Computed values

Q: What does r2SCAN meta-GGA give for Ta₃AuO₈ [P1̄]?
A: The volume of the conventional unit cell (24 atoms) is 338.9 Å³.

Q: What does r2SCAN meta-GGA give for AlIr₆Rh [Fm3̄m]?
A: The volume of the conventional unit cell is 449.6 Å³ and the number of atoms in the cell is 32.